Within r2SCAN, Pd5ZnP in P4/mmm is found to have an rms displacement of Pd along c at 298 K of 0.081 angstrom, a Pd RMS displacement ⊥ c at 298 K of 0.085 angstrom, an rms displacement of Zn along c at 298 K of 0.095 angstrom, a Zn RMS displacement ⊥ c at 298 K of 0.098 angstrom, an rms displacement of P along c at 298 K of 0.080 angstrom and a P RMS displacement ⊥ c at 298 K of 0.072 angstrom. La2MgHfO6 in P21/c was studied in r2SCAN, where its r.m.s. amplitude of vibration of hafnium parallel to the a axis at 298 K equals 0.058 angstrom, its r.m.s. amplitude of vibration of hafnium parallel to the b axis at 298 K equals 0.059 angstrom, its rms displacement of Hf along c at 298 K equals 0.058 angstrom, its r.m.s. amplitude of vibration of oxygen parallel to the a axis at 298 K equals 0.082 angstrom, its r.m.s. amplitude of vibration of oxygen parallel to the b axis at 298 K equals 0.085 angstrom and its rms displacement of O along c at 298 K equals 0.084 angstrom.